First-principles data

1. ScFeGe (P6̄2m, #189): r2SCAN bulk modulus 111 GPa
2. cesium tetragermanate (P2₁2₁2₁, #19): r2SCAN0 calculated minimum vertical gap between the valence and conduction bands 6.03 eV, calculated density 4.68 g/cm³, energy relative to competing phases 24 meV atom⁻¹
3. Mn2AsPO7 (Cm): r2SCAN+U spacing between the uppermost valence band and the next one of like spin 0.00 eV
4. LaAsTe (P4/nmm, #129): HSE06 calculated bandgap energy 0.0 eV
5. Ca₂MoInN (P4/mmm, #123): PET-OMat-S (machine-learned potential) frequency of the lowest Γ-point optical mode (negative values denote imaginary frequencies) 17.82 cm^-1
6. VMoIr₆ (P6̄m2, #187): r2SCAN R at λ = 450 nm 67 %, R at λ = 550 nm 63 %, R at λ = 633 nm 62 %, R at λ = 650 nm 62 %
7. alpha-aluminum(III) oxide (R3̄c, #167), titanium-on-aluminum substitution: r2SCAN ε(+/0) − Ev 3.61 eV, ε(0/-) − Ev 5.53 eV
8. germanium-I, substitutional carbon neighboring the hydrogen interstitial: HSE06 E_bind (p-type limit, EF = Ev, positive means attraction) 0.91 eV, E_bind (EF = Ev + Eg/2, positive means attraction) 1.28 eV, E_bind (n-type limit, EF = Ec, positive means attraction) 1.33 eV, E_bind (neutral pair from neutral constituents, positive means attraction) 1.58 eV
9. SrCa₃Se₄ (P4/mmm, #123), calculated at 300 K: r2SCAN+rVV10 median heat-carrier MFP 32 nm, median vg of heat-carrying phonons 2.4 km s⁻¹, median lifetime of heat-carrying phonons 13 ps
10. SrCaAl₄O₈ (Imm2, #44): r2SCAN vibrational free energy at 50 K 80 meV atom⁻¹, vibrational free energy at 100 K 79 meV atom⁻¹, vibrational free energy at 200 K 71 meV atom⁻¹, vibrational free energy at 298 K 57 meV atom⁻¹, vibrational free energy at 600 K -21 meV atom⁻¹, vibrational free energy at 1000 K -176 meV atom⁻¹
11. AlSn4, (001) film, about 13 Å thick, with Pb for the outermost Sn: HSE06 E_vac − EF 3.9 eV
12. HfPtSe₂Te₂ (Cm, #8), 2D form, 1L: rVV10 cleaving energy 0.4 J/m²
13. sulfuryl azide fluoride (Cc, #9), at 1.5 GPa: r2SCAN+D4 calculated Eg (direct) 4.931 eV
14. Ti₄ZnSbN₂ (P6̄m2, #187): r2SCAN shortest Ti–N bond length 2.09 Å, shortest Ti–Zn bond length 2.83 Å, shortest Ti–Sb bond length 2.84 Å
15. 58SnO₂·27ZnO·15WO₃ glass: r2SCAN+rVV10 (remark: a learned potential made the glass; this method failed its lab check; its conductivities tend to be low) Allen-Feldman thermal conductivity at 600 K 0.813 W/m-K
16. Eu2PBr (R-3m): r2SCAN magnetization M 3.5 Bohr magnetons per atom
17. RuB₂(001) deposited on monoclinic Ga₂O₃(100): r2SCAN+rVV10 with HSE06 band edges (remark: this method failed a lab check: a barrier's change between two metals on one substrate) barrier height ΦBn 0.196 eV, barrier height ΦBp 3.97 eV
18. Nb₅Rh₆Cu (Immm, #71): r2SCAN EFG Vzz (Cu) 2.22 ×10²¹ V/m², quadrupole asymmetry parameter for copper 0.69, Cu quadrupolar coupling magnitude 11.8 MHz, frequency of the uppermost Cu NQR line 6.34 MHz
19. TaHfMoRh (P4mm, #99): PET-OMat-S (machine-learned potential) frequency of the lowest Γ-point optical mode (negative values denote imaginary frequencies) 82.29 cm^-1
20. Cs2SnCl3Br (I4mm): PBEsol V/N 38 Å³/atom
21. La₂FeRuSi₂ (P4̄m2, #115): r2SCAN orbital-resolved DOS at EF for La 5d (eV⁻¹ per La atom) 0.89, orbital-resolved DOS at EF for La 4f (eV⁻¹ per La atom) 0.073, orbital-resolved DOS at EF for Fe 3d (eV⁻¹ per Fe atom) 0.91, orbital-resolved DOS at EF for Ru 4d (eV⁻¹ per Ru atom) 0.41, orbital-resolved DOS at EF for Si 3p (eV⁻¹ per Si atom) 0.21
22. La₂Cu₃GaAl₄ (P4̄m2, #115): r2SCAN orbital-resolved DOS at EF for La 5d (eV⁻¹ per La atom) 0.81, orbital-resolved DOS at EF for La 4f (eV⁻¹ per La atom) 0.068, orbital-resolved DOS at EF for Cu 3d (eV⁻¹ per Cu atom) 0.10, orbital-resolved DOS at EF for Ga 4s (eV⁻¹ per Ga atom) 0.026, orbital-resolved DOS at EF for Ga 4p (eV⁻¹ per Ga atom) 0.22, orbital-resolved DOS at EF for Al 3p (eV⁻¹ per Al atom) 0.34
23. SiSF₂ (Pnna, #52): r2SCAN+rVV10 electron effective mass mn* (density of states) 3.6 mₑ, effective density of states for electrons at room temperature 1.7e+20 per cm³, E_CB2 − E_CB1 0.00 eV, hole effective mass 2.1 mₑ, density of states effective mass of holes 2.6 mₑ, valence band effective density of states Nv at room temperature 1.1e+20 per cm³
24. chalcopyrite BeGeN₂, (101) surface plane, top layer half a layer of N, then Be, from the bulk band edges: r2SCAN surface EA 3.2 eV
25. NaBi₂USe₆ (R3, #146): r2SCAN+rVV10 shifted to the HSE06 gap calculated absorption onset relative to the band gap 0.21 eV, threshold energy for direct absorption of 10 per micrometer 2.09 eV, direct absorption coefficient at 589 nm 11 per μm, η_max of an ideal 0.5 μm thick solar cell (direct transitions only) 22.8 %
26. Cu₃TaSe₄(110) grown on Rb₂PtC₂(101̄0): r2SCAN+rVV10 d_min (film–substrate) 2.08 Å
27. Sn₃TeSe₅ (R3, #146): LDA frequency of the lowest Γ-point optical mode (negative values denote imaginary frequencies) 55.66 cm^-1
28. Mg₂PtSi (P6₃/mmc, #194): PBEsol + spin-orbit coupling electron-phonon interaction constant λel-ph 0.27, relative contribution of the three lowest phonon branches to λ 27 %, superconducting critical temperature Tc 0.00 K, superconducting critical temperature Tc (anisotropic calculation) 0.00 K, Sommerfeld constant γ including the electron-phonon factor (1 + λ) 2.6 mJ/(K² mol of formula units), Fermi-level density of states g(EF) summed over spin 0.22 per eV per atom
29. Ga₂TiO₅ (P2₁, #4): r2SCAN (remark: signs depend on the cell's orientation) SHG coefficient d23 1.25 pm/V, SHG coefficient d16 1.18 pm/V, SHG coefficient d22 0.66 pm/V, SHG coefficient d14 -0.16 pm/V
30. Si2CSn (Fmm2), +3% biaxial strain in the (010) plane: r2SCAN calculated bandgap energy 0.0 eV
31. VWSb₄ (Cm, #8): PBEsol frequency of the lowest Γ-point optical mode (negative values denote imaginary frequencies) 91.50 cm^-1
32. F-43m CdSe(110) on R-3m CuInO2(01-12): r2SCAN+rVV10 interfacial work of separation 0.932 J/m², d_min (film–substrate) 2.36 Å, interface dipole potential step ΔV 0.483 eV